First-principles data

r²SCAN predicts that Cu3Nb2O8 [No. 2] has a molar heat capacity at constant volume at 50 K of 36 J/(mol K), a molar heat capacity at constant volume at 100 K of 104 J/(mol K), a molar heat capacity at constant volume at 200 K of 199 J/(mol K), a molar heat capacity at constant volume at 298 K of 250 J/(mol K), a molar heat capacity at constant volume at 600 K of 300 J/(mol K) and a molar heat capacity at constant volume at 1000 K of 316 J/(mol K).
PBEsol+DMFT gives VGaS2 [No. 166] a γ_el of 6.712 mJ/(mol K²).
PBEsol+DMFT gives Co2Pd2Pt3 [Imm2] a γ_el of 134.89 mJ/(mol K²).
r²SCAN predicts that Fe-alloyed AuSn (Fe site fraction 2/10 on the Au sublattice) has a volume change relative to the constituent elements of 0.533 %, an enthalpy of formation of -0.123 eV/atom and an energy relative to competing phases of 0.044 eV/atom.
PBEsol+DMFT predicts that the (100) surface of MgTiIrPt [I-4m2] (4.1 Å film) has a γ_el of 6.408 mJ/(mol K²).
r²SCAN gives K4GeO4 [No. 2] a vibrational contribution to the entropy at 50 K of 27.9 J/(mol K), a vibrational contribution to the entropy at 100 K of 86.4 J/(mol K), a vibrational contribution to the entropy at 200 K of 184.5 J/(mol K), a vibrational contribution to the entropy at 298 K of 256.5 J/(mol K), a vibrational contribution to the entropy at 600 K of 399.6 J/(mol K) and a vibrational contribution to the entropy at 1000 K of 510.3 J/(mol K).
r²SCAN gives KLaPdO3 [No. 12] a molar heat capacity at constant volume at 50 K of 29.4 J/(mol K), a molar heat capacity at constant volume at 100 K of 70.2 J/(mol K), a molar heat capacity at constant volume at 200 K of 111.6 J/(mol K), a molar heat capacity at constant volume at 298 K of 128.4 J/(mol K), a molar heat capacity at constant volume at 600 K of 143.4 J/(mol K) and a molar heat capacity at constant volume at 1000 K of 147.6 J/(mol K).
PBEsol+DMFT gives Co4Ni5Pt [Amm2] (+5.4% shear strain between [100] and [001]) a γ_el of 194.7 mJ/(mol K²).
r²SCAN predicts that GaZr5S8 [No. 12] has an energy above hull (E_hull) of 111 meV per atom, a cohesive energy of 5.53 eV per atom, a N(E_F) of 0.55 per eV per atom, a bare electronic specific heat coefficient γ of 18.2 mJ/(mol K²) and a D_calc of 4.22 g cm⁻³.
r²SCAN predicts that YbGa6 [P4/nbm] has an energy above hull (E_hull) of 6 meV per atom, a cohesive energy of 3.03 eV per atom, a N(E_F) of 0.32 per eV per atom, a bare electronic specific heat coefficient γ of 5.32 mJ/(mol K²), a D_calc of 7.28 g cm⁻³ and a ΔH_f (incl. SOC) of -0.306 eV per atom.
r2SCAN+U+rVV10 predicts that MgV8O20 [Pm] has a vibrational contribution to the entropy at 50 K of 35 J/(mol K), a vibrational contribution to the entropy at 100 K of 128 J/(mol K), a vibrational contribution to the entropy at 200 K of 339 J/(mol K), a vibrational contribution to the entropy at 298 K of 522 J/(mol K), a vibrational contribution to the entropy at 600 K of 937 J/(mol K) and a vibrational contribution to the entropy at 1000 K of 1282 J/(mol K).
r²SCAN predicts that LaAu3Ga4 [No. 123] has an energy above hull (E_hull) of 18 meV per atom, a cohesive energy of 3.74 eV per atom, a N(E_F) of 0.43 per eV per atom, a bare electronic specific heat coefficient γ of 8.16 mJ/(mol K²), a D_calc of 10.35 g cm⁻³ and a ΔH_f (incl. SOC) of -0.573 eV per atom.
r²SCAN predicts that LaAlSn2 [No. 123] has an energy above hull (E_hull) of 77 meV per atom, a cohesive energy of 3.98 eV per atom, a N(E_F) of 0.43 per eV per atom, a bare electronic specific heat coefficient γ of 4.08 mJ/(mol K²), a D_calc of 6.49 g cm⁻³ and a ΔH_f (incl. SOC) of -0.470 eV per atom.
r2SCAN+rVV10 predicts that Ca2MgSbAs [No. 36] has a molar heat capacity at constant volume at 50 K of 38.0 J/(mol K), a molar heat capacity at constant volume at 100 K of 81.5 J/(mol K), a molar heat capacity at constant volume at 200 K of 110.0 J/(mol K), a molar heat capacity at constant volume at 298 K of 117.5 J/(mol K), a molar heat capacity at constant volume at 600 K of 123.0 J/(mol K) and a molar heat capacity at constant volume at 1000 K of 124.0 J/(mol K).
r²SCAN predicts that Ba3Ag2Au3 [Cmcm] has an energy above hull (E_hull) of 16 meV per atom, a cohesive energy of 3.38 eV per atom, a N(E_F) of 0.41 per eV per atom, a bare electronic specific heat coefficient γ of 7.68 mJ/(mol K²), a D_calc of 8.38 g cm⁻³ and a ΔH_f (incl. SOC) of -0.609 eV per atom.
r2SCAN+rVV10 predicts that BaAl2Se4 [Cccm] has a molar heat capacity at constant volume at 50 K of 62.3 J/(mol K), a molar heat capacity at constant volume at 100 K of 107.8 J/(mol K), a molar heat capacity at constant volume at 200 K of 147.0 J/(mol K), a molar heat capacity at constant volume at 298 K of 160.3 J/(mol K), a molar heat capacity at constant volume at 600 K of 170.8 J/(mol K) and a molar heat capacity at constant volume at 1000 K of 172.9 J/(mol K).
r²SCAN gives BaVS3 [No. 9] a vibrational contribution to the entropy at 50 K of 22.5 J/(mol K), a vibrational contribution to the entropy at 100 K of 59.5 J/(mol K), a vibrational contribution to the entropy at 200 K of 119.5 J/(mol K), a vibrational contribution to the entropy at 298 K of 162.5 J/(mol K), a vibrational contribution to the entropy at 600 K of 245.0 J/(mol K) and a vibrational contribution to the entropy at 1000 K of 308.0 J/(mol K).
PBEsol+DMFT predicts that NbTa2Pt2Al4 [No. 21] (at 4 GPa) has a γ_el of 20.385 mJ/(mol K²).
r2SCAN, harmonic predicts that Zr3Sn [Pm-3m] has a high-to-low edge ratio of the lowest-lying vibrational band gap at the r2SCAN level (1 if no gap opens) of 1, a zero-point energy (r2SCAN) of 24.0 meV per atom and a vibrational entropy S_vib at 298 K (r2SCAN) of 155.2 J/(mol K).
r²SCAN predicts that Ta5Mo2 [No. 12] has an energy above hull (E_hull) of 42 meV per atom, a cohesive energy of 7.39 eV per atom, a N(E_F) of 0.87 per eV per atom, a bare electronic specific heat coefficient γ of 14.28 mJ/(mol K²), a D_calc of 15.06 g cm⁻³ and a ΔH_f (incl. SOC) of -0.104 eV per atom.
r²SCAN predicts that WC-type MoP has a 298.15 K entropy of 41.28 J/(mol K).
a learned potential, harmonic, at constant volume, without any electrons' part, on a structure that the potential relaxed and DFT didn't gives Ba2Pd7 [R-3m] a constant-volume heat capacity C_V at 298 K (MLIP, harmonic approximation) of 217.8 J/(mol K).
r²SCAN gives ZnZrNb2O8 [No. 3] a vibrational contribution to the entropy at 50 K of 14 J/(mol K), a vibrational contribution to the entropy at 100 K of 55 J/(mol K), a vibrational contribution to the entropy at 200 K of 149 J/(mol K), a vibrational contribution to the entropy at 298 K of 230 J/(mol K), a vibrational contribution to the entropy at 600 K of 409 J/(mol K) and a vibrational contribution to the entropy at 1000 K of 556 J/(mol K).
r²SCAN predicts that Zr4Rh7Si6 [No. 229] has an energy above hull (E_hull) of 7 meV per atom, a cohesive energy of 6.30 eV per atom, a N(E_F) of 0.32 per eV per atom, a bare electronic specific heat coefficient γ of 12.8 mJ/(mol K²) and a D_calc of 8.03 g cm⁻³.